We ran r2SCAN meta-GGA on the Sr-Zn-Al compound Sr3Zn4Al4 (space group I-43m, #217) and found that its ε2^inter(3 eV) is 14 and its ε2^inter(5 eV) is 3.9.